crystal; case; method; remark; result
N_C at the TiC(111)/4H-SiC(000-1) interface; 3.05×10¹⁴ per cm²; HSE06; "the cell has a built-in field; a lone dopant may differ; an idealized interface; the same calculation in r2SCAN failed its lab check on Si and Ge"; "electron Schottky barrier height 0.46 eV; ΦBp 2.68 eV"
Ir(111) on BAs(110) (zinc blende structure); -; r2SCAN+rVV10 with HSE06 band edges; -; n-type Schottky barrier height 1.59 eV